Crystal & Space group & System & Method & Result & lab value \\
\hline
InLa$_6$Se$_5$ & C2/m, #12 & - & r²SCAN+rVV10 & energy above the hull (EAH) 29 meV per atom; atomisation energy per atom 5.44 eV atom⁻¹; N(E$_F$) 0.47 per eV per atom; unrenormalised electronic heat capacity coefficient 13.3 mJ/(mol K²); density ρ 6.33 g/cc & - \\
GeO2 & I41/amd & element: Ge & harmonic phonons in HSE06 (as a correction to r²SCAN's) & high-to-low edge ratio of the lowest-lying vibrational band gap with the HSE06 hybrid functional (1 for a gapless spectrum) 1.09; vibrational zero-point energy (ZPE) with the HSE06 hybrid functional 83.5 meV per atom; vibrational contribution to the entropy at T = 298 K at the HSE06 level 42.6 J/(mol K); heat capacity at 298 K in the harmonic approximation (HSE06) 50.7 J/(mol K); germanium phonon band centre (HSE06 hybrid functional) 290 cm^-1; average Ge force constant calculated with the HSE06 hybrid functional 451 N/m & GeO2 (hexagonal, P3121): heat capacity = 52.1 J/(mol K); GeO2 (phase not stated): standard entropy = 40 J/(mol K) (298 K) \\
Hf$_3$N & P6$_3$22, #182 & - & r²SCAN & energy above the hull (EAH) 0.0 meV per atom; atomisation energy per atom 7.02 eV atom⁻¹; N(E$_F$) 0.24 per eV per atom; unrenormalised electronic heat capacity coefficient 2.28 mJ/(mol K²); density ρ 13.13 g/cc; formation energy E$_f$ calculated with spin–orbit coupling (SOC) -1.052 eV atom⁻¹ & - \\
SrFe$_3$O$_{13}$P$_3$ & P2$_1$/m, #11 & - & r²SCAN+U & phonon contribution to the entropy (T = 50 K) 22 J/(mol K); phonon contribution to the entropy (T = 100 K) 84 J/(mol K); phonon contribution to the entropy (T = 200 K) 222 J/(mol K); phonon contribution to the entropy (T = 298 K) 342 J/(mol K); phonon contribution to the entropy (T = 600 K) 614 J/(mol K); phonon contribution to the entropy (T = 1000 K) 848 J/(mol K) & - \\
Ca2Rh3Zn & R-3m & - & PBEsol+DMFT & Sommerfeld coefficient 9.402 mJ/(mol K²) & - \\
Ni$_4$ScCa & F-43m, #216 & - & r²SCAN & energy above the hull (EAH) 44 meV per atom; atomisation energy per atom 4.38 eV atom⁻¹; N(E$_F$) 1.01 per eV per atom; unrenormalised electronic heat capacity coefficient 14.22 mJ/(mol K²); density ρ 6.26 g/cc & - \\
NaKGeO$_3$ & Pna2$_1$, #33 & - & r²SCAN & constant-volume heat capacity at 50 K 27.0 J/(mol K); constant-volume heat capacity at 100 K 64.2 J/(mol K); constant-volume heat capacity at 200 K 102.0 J/(mol K); constant-volume heat capacity at 298 K 120.0 J/(mol K); constant-volume heat capacity at 600 K 139.8 J/(mol K); constant-volume heat capacity at 1000 K 145.8 J/(mol K) & - \\
Cu$_3$PtPd$_4$ & Immm, #71 & - & r²SCAN & energy above the hull (EAH) 51 meV per atom; atomisation energy per atom 4.28 eV atom⁻¹; N(E$_F$) 0.79 per eV per atom; unrenormalised electronic heat capacity coefficient 14.80 mJ/(mol K²); density ρ 12.25 g/cc; formation energy E$_f$ calculated with spin–orbit coupling (SOC) -0.060 eV atom⁻¹ & - \\
V$_3$TaHf$_2$N$_6$ & R32, #155 & on the lattice of Hf2TaNb3N6 & PBEsol+DMFT & Sommerfeld coefficient 15.44 mJ/(mol K²) & - \\
Al$_2$Ru$_3$La$_5$ & I2$_1$3, #199 & - & r²SCAN & 300 K volume 24.92 Å³ per atom; theoretical density at a temperature of 300 K 7.01 g/cc; bulk modulus without zero-point or thermal effects 73 GPa; modulus of hydrostatic compression at a temperature of 0 K 72 GPa; modulus of hydrostatic compression at a temperature of 300 K 70 GPa; isobaric heat capacity at 300 K 249 J/(mol K) & - \\
Au$_3$Dy$_3$Sb$_4$ & I-43d, #220 & - & r²SCAN, quasi-harmonic to first order, at constant pressure, with the electrons' part, if any & r2SCAN isobaric heat capacity at 300 K 250 J/(mol K) & - \\
Nb$_2$BaO$_6$ & C2/m, #12 & - & r²SCAN & phonon contribution to the entropy (T = 50 K) 20.7 J/(mol K); phonon contribution to the entropy (T = 100 K) 60.3 J/(mol K); phonon contribution to the entropy (T = 200 K) 136.8 J/(mol K); phonon contribution to the entropy (T = 298 K) 199.8 J/(mol K); phonon contribution to the entropy (T = 600 K) 333.9 J/(mol K); phonon contribution to the entropy (T = 1000 K) 442.8 J/(mol K) & - \\